{"formula": "ZrTi3Si8", "sg": "Amm2", "xc": "r2SCAN", "cell volume V [Å³]": 356.4, "number of atoms in the cell": 24}
{"formula": "LuScSi2O7", "sg": "C2", "xc": "MACE-MPA-0+D3(BJ) (machine-learned potential)", "cell volume V (Z = 2) [Å³]": 265.0}
{"formula": "BaN3V", "sg": "Cmcm", "xc": "PET-OMat-S (machine-learned potential)", "cell volume V [Å³]": 321.0, "number of formula units Z": 4, "volume per atom [Å³]": 16.05}
{"formula": "NpBr3F", "sg": "Ima2", "xc": "r2SCAN+rVV10", "cell volume V (Z = 4) [Å³]": 559.4}
{"formula": "BaCaCu8As4", "sg": "C2/m", "xc": "PBEsol", "cell volume V [Å³]": 471.1, "number of formula units Z": 2, "volume per atom [Å³]": 16.83}
{"formula": "IrTi", "sg": "Cmcm", "xc": "r2SCAN", "cell volume V [Å³]": 237.7, "number of formula units Z": 8}
{"formula": "olivine-type GeMg2S4", "xc": "r2SCAN", "cell volume V (Z = 4) [Å³]": 574.6}
{"formula": "gadolinium orthovanadate", "sg": "I4_1/amd", "xc": "PBEsol", "cell volume V [Å³]": 325.0, "number of atoms in the cell": 24, "volume per atom [Å³]": 13.54}
{"formula": "InLi2O4Rh", "sg": "P-3m1", "xc": "SCAN", "cell volume V (8 atoms) [Å³]": 100.1, "volume per atom [Å³]": 12.52}
{"formula": "AuPd", "sg": "Pmmn", "xc": "MACE-MPA-0 (machine-learned potential)", "cell volume V [Å³]": 66.82, "number of formula units Z": 2, "volume per atom [Å³]": 16.71}
{"formula": "In4Se", "sg": "I4/m", "xc": "r2SCAN+rVV10", "cell volume V [Å³]": 254.3, "number of formula units Z": 2, "volume per atom [Å³]": 25.43}
{"formula": "MgAg2SnS4", "sg": "I-42m", "xc": "LDA", "cell volume V [Å³]": 359.4, "number of atoms in the cell": 16}
{"formula": "ordered CdSe0.75S0.25", "sg": "P-43m", "xc": "HSE06", "cell volume V [Å³]": 225.0, "number of atoms in the cell": 8}
{"formula": "As4Fe5Mn3", "sg": "Pm", "xc": "r2SCAN", "cell volume V (Z = 1) [Å³]": 174.6}
{"formula": "tin(II) oxide", "sg": "Pmn2_1", "xc": "PET-OMat-S+D3(BJ) (machine-learned potential)", "cell volume V [Å³]": 72.30, "number of formula units Z": 2}
{"formula": "Al2CNb2", "sg": "P6_3/mmc", "xc": "r2SCAN", "cell volume V (10 atoms) [Å³]": 159.0, "volume per atom [Å³]": 15.90}